Simulation summary

According to PET-OMat-S (machine-learned potential), C1 Ge5 (space group P3m1) has a unit cell volume of 119.2 Å³ and a number of formula units Z of 1. According to TPSS, RuSi (space group P63/mmc) has a unit cell volume of 67.36 Å³ and a number of formula units Z of 2. At the MACE-MPA-0 (machine-learned potential) level, Al4 As5 Ga4 N2 P1 (space group Cm) shows a unit cell volume of 622.4 Å³ and a number of formula units Z of 2. At the SevenNet-0+D3(BJ) (machine-learned potential) level, SnSiO4 (space group I41md) shows a unit cell volume of 242.3 Å³ and a number of formula units Z of 4.